DFT results

- CoCs2O3 (Cmcm): HSE calculated electronic band gap 3.06 eV
- 1T-cobalt diselenide: HSE calculated electronic band gap 0.00 eV [measured: CoSe2 (phase not stated): band gap 0 eV (a metal, no gap)]
- FrPbCO3F (P-6m2), (11-20) surface, 13.5 Å film: N12-SX (remark: doubtful: the cells may differ in a second way, such as a distortion that only some of them made, so their differences needn't come from the stated change) calculated electronic band gap 4.87 eV
- AlLi4O8Rh3 (R-3m): HSE calculated electronic band gap 3.36 eV